Calculated properties

* NiRh2Bi6 in No. 58: r2SCAN cell volume (Z = 2) 442.1 Å³
* Co5Be2B in No. 139: r2SCAN cell volume 142.6 Å³, number of formula units Z 2
* Sb4Se3 in No. 166: PET-OMAD-S (machine-learned potential) cell volume (hexagonal axes, Z = 3) 573.4 Å³
* Bi2InGaO6 in No. 187: PBEsol cell volume 143.5 Å³, number of atoms in the cell 10
* Be3Ga2Si6O18 in No. 5: r2SCAN cell volume 679.8 Å³, number of formula units Z 2, volume per atom 11.72 Å³
* C18H10Se4 in No. 2: HSE06+D3(BJ) cell volume 387.4 Å³, number of formula units Z 1
* ScWC2 in No. 141: r2SCAN cell volume 175.4 Å³, number of formula units Z 4
* YPd2Al in No. 194: HSE12 cell volume 150.0 Å³, number of atoms in the cell 8
* AsTeCl in No. 156: r²SCAN+rVV10 cell volume 80.22 Å³, number of atoms in the cell 3
* Ni2SiO5 in No. 12: HSE06 cell volume 350.7 Å³, number of formula units Z 4
* HfTiSi4 in No. 22: MACE-MPA-0 (machine-learned potential) cell volume 363.7 Å³, number of formula units Z 4
* BaReO3Cl3 in No. 4: r²SCAN+rVV10 cell volume (Z = 2) 353.3 Å³
* Sr2Eu2Bi2O in No. 139: r²SCAN+rVV10 cell volume (Z = 2) 420.8 Å³, volume per atom 30.06 Å³
* YNi2Al in P4/mmm: PET-OMat-S (machine-learned potential) cell volume (4 atoms) 62.21 Å³
* Sr3Cu2Si3 in No. 63: r2SCAN cell volume (32 atoms) 762.2 Å³
* Cr2TiO8 in No. 198: r²SCAN+rVV10 cell volume (44 atoms) 624.4 Å³, volume per atom 14.19 Å³